triclinic Ga3Ca3N5 in #2
functional: r2SCAN+SOC
valence-band spin splitting: 0.00 meV
coefficient α of the SOC-induced valence-band spin splitting: 0.00 eV Å
conduction-band spin splitting: 0.00 meV
conduction band spin splitting parameter α_c: 0.00 eV Å

trigonal Sr6N3H2I in #164
functional: r2SCAN+SOC
valence-band spin splitting: 0.00 meV
coefficient α of the SOC-induced valence-band spin splitting: 0.00 eV Å
conduction-band spin splitting: 0.00 meV
conduction band spin splitting parameter α_c: 0.00 eV Å